DFT results

DFT-PBE gives Rb$_{4}$AuTlSn$_{3}$ in Cc, no. 9 a cell volume V of 1485 Å³, a number of atoms in the cell of 36 and a volume per atom of 41.25 Å³.
DFT (LDA) gives CuBiH4 in Cmmm a cell volume V of 127.6 Å³ and a number of atoms in the cell of 12.
SOGGA predicts that HfZn3 in Pm-3m has a volume of the conventional unit cell of 62.18 Å³ and a number of formula units Z of 1.
MACE-MPA-0 (machine-learned potential) predicts that Ba$_{2}$LaSbO$_{6}$ in R$\bar{3}$, no. 148 has a conventional cell volume (hexagonal axes, Z = 3) of 498.2 Å³.
DFT (r2SCAN) gives CdHgZn$_{2}$Te$_{4}$ in Cm, no. 8 a unit cell volume of 508.3 Å³ and a number of atoms in the cell of 16.
DFT (r2SCAN) gives CaAu2 in Imma a unit cell volume of 268.7 Å³, a number of atoms in the cell of 12 and a volume per atom of 22.39 Å³.
DFT (r2SCAN) gives DyCo3Ga2 in #191 a conventional cell volume of 264.6 Å³ and a number of formula units Z of 3.
DFT-PBEsol predicts that Mn$_{2}$Hg$_{2}$SeTe$_{3}$ in Cm, no. 8 (remark: doubtful: it relaxed to a cell whose proportions differ from the given one's by over 8%) has a cell volume (16 atoms) of 493.5 Å³.
PET-OMAD-S (machine-learned potential) predicts that GeCSi10 in Cm has a cell volume V of 442.2 Å³ and a number of atoms in the cell of 24.
SG4 gives BaSrIrAl in Cm, no. 8 a unit-cell volume of 270.5 Å³ and a number of atoms in the cell of 8.
MACE-MPA-0 (machine-learned potential) predicts that CaAl$_{2}$HfO$_{6}$ in R32, no. 155 has a unit-cell volume (hexagonal axes) of 302.3 Å³ and a number of atoms in the cell of 30.
DFT (LDA) gives Pb$_{2}$GaSbO$_{6}$ in P4/mmm, no. 123 a volume of the conventional unit cell of 123.6 Å³ and a number of formula units Z of 1.
DFT-PBEsol gives Ti$_{6}$GaSb in Pm$\bar{3}$, no. 200 a cell volume of 131.5 Å³ and a number of atoms in the cell of 8.
vdW-DF-cx gives TiS$_{3}$ (titanium trisulfide) in P2$_{1}$/m, no. 11 a unit cell volume of 144.2 Å³ and a number of formula units Z of 2.
SevenNet-l3i5 (machine-learned potential) gives Sr$_{3}$NbTi$_{2}$O$_{9}$ in P4/mmm, no. 123 a unit-cell volume of 191.7 Å³ and a number of formula units Z of 1.
DFT (r2SCAN) predicts that TiVW$_{4}$ in C2/m, no. 12 has a unit cell volume (12 atoms) of 185.5 Å³.
DFT (r2SCAN) gives Rb$_{2}$TaCl$_{3}$F in Immm, no. 71 a unit cell volume of 348.4 Å³ and a number of formula units Z of 2.
optB86b-vdW predicts that VN (vanadium mononitride) in I4$_{1}$md, no. 109 has a unit-cell volume of 67.90 Å³ and a number of atoms in the cell of 8.
r2SCAN+SOC predicts that Ba2AuSi in R3m has a unit-cell volume (hexagonal axes, Z = 3) of 467.7 Å³.
hybrid DFT (HSE06) predicts that ScPdGe in P$\bar{6}$2m, no. 189 has a conventional cell volume of 153.8 Å³, a number of formula units Z of 3 and a volume per atom of 17.09 Å³.
r2SCAN+rVV10 predicts that AuNbI$_{6}$ in C2/m, no. 12 has a cell volume V (16 atoms) of 605.0 Å³.
DFT (r2SCAN) gives Mn2SeS in R3m a unit cell volume (hexagonal axes) of 275.9 Å³ and a number of formula units Z of 3.
DFT (r2SCAN) gives Hf$_{2}$VPt in Fm$\bar{3}$m, no. 225 a cell volume of 284.9 Å³ and a number of atoms in the cell of 16.
rigid-ion Morse (force field) gives α-quartz germanium oxide in P3$_{2}$21, no. 154 a unit-cell volume of 149.5 Å³ and a number of formula units Z of 3.